First-principles data

With DFT-r2SCAN, we obtain for Ga2GeO5 in Cmcm, #63 a bulk modulus of 208 GPa. With DFT-r2SCAN, we obtain for IrCrZnO6 in P4_2nm, #102 a u_rms of O along c at 298 K of 0.068 angstrom and a r.m.s. amplitude of thermal vibration of O transverse to the c-axis at T = 298 K of 0.076 angstrom.